When BaGe<sub>4</sub>O<sub>9</sub> (barium tetragermanate) [P321] is calculated with r2SCAN, the unit cell volume (42 atoms) is 559.0 Å³.

We ran r²SCAN+rVV10 on Mg2SiGeO6 [R3] and found that its unit cell volume (hexagonal axes) is 275.5 Å³, its number of atoms in the cell is 30 and its volume per atom is 9.184 Å³.